Computed values

Compound & Space group & experimental value & Method & Static refractive index n(0) averaged over directions & Signed birefringence (nε − nω) \\
\hline
LiInS2 & No. 164 & LiInS2 (Pna21): refractive index 2.2344 (single crystal, at 650 nm, greatest principal value, as-grown) & GGA-PBEsol & 2.641 & -0.192 \\